| crystal | symmetry | case | method | strain along the (001) plane normal [%] |
|---|---|---|---|---|
| tetragonal NaLiAg2HfS4 | P-42m, tetragonal | (001) biaxial strain, ε = -1% | r²SCAN | 0.638 |